Calculations on Y4C2O (Imma) with DFT (r2SCAN) yield a rigidity modulus of 67.4 GPa, an elastic modulus of 165 GPa, a Poisson ratio of 0.23, a calculated density of 5.12 g cm⁻³, a bulk modulus (K) of 101 GPa and a universal anisotropy factor A_U of 0.29. With r2SCAN with HSE06 band edges, we obtain for Li on Mg's site in MgCdO2 (Cm) (site 2a at 0 0 0, in the growth that favours it most) an E_form (E_F at midgap) of 1.24 eV. With BEEF-vdW, we obtain for TaZnIn2 (P4/mmm) a D(E) averaged from about 0.2 eV below to about 0.2 eV above E_F of 0.679 states/eV per atom and an average band velocity magnitude at E_F of 4.821 10⁵ m/s. Calculations on Mn2SnS6 (C2/m) (for T = 600 K) with r2SCAN+rVV10 yield a cubic force at classical thermal amplitudes (% of harmonic) of 24, a percentage of the inverse lifetime of heat-carrying phonons due to four-phonon collisions of 9 and a Wigner coherence term as a percentage of total κ_L of 3. With DFT (r2SCAN), we obtain for Na4CdTl3 (P-4m2) a DOS at the Fermi level (SOC included) of 0.26 per eV per atom. Calculations on LaSc4Ag5 (P4/mmm) with DFT (r2SCAN) yield a 450 nm reflectance of 43 %, a 550 nm reflectance of 40 %, a 633 nm reflectance of 46 % and a 650 nm reflectance of 50 %. With r2SCAN+rVV10 with HSE06 band edges, we obtain for a film of cubic sodium fluoride (100) on hexagonal molybdenum disulfide (0001) an E_v(NaF) - E_v(MoS2) of -2.74 eV and an E_c(NaF) - E_c(MoS2) of 4.65 eV. With r2SCAN+rVV10, we obtain for C10H18O4 (P-1) an effective mass of electrons of 2.40 m0. With DFT (r2SCAN), we obtain for La2Zr2O7 (C2/m) an avg. NN distance at the Zr site (4 neighbors) of 2.000 Å. Calculations on ScRhGa (Pnma) with DFT (r2SCAN) yield a principal EFG component V_zz at the Sc site of -1.93 ×10²¹ V/m², a quadrupole asymmetry parameter for scandium of 0.52, a magnitude of e²qQ/h at the Sc site of 10.3 MHz, a Sc NQR frequency ν_NQR (highest line) of 2.14 MHz, a principal EFG component V_zz at the Rh site of 3.60 ×10²¹ V/m² and a quadrupole asymmetry parameter for rhodium of 0.50. Calculations on NF3 (P2_13) with HSE06+D3 yield a calculated lowest direct bandgap of 9.46 eV, a calculated density of 1.75 g cm⁻³ and an energy relative to competing phases of -475 meV atom⁻¹. With DFT (r2SCAN), we obtain for KAgIrF6 (P312) a m_h (∥ ab) of 35 m0.